Compound; Symmetry; Functional; Total spin moment [μB per formula unit]
SnGeO4; Cmmm; r²SCAN+rVV10; 0.00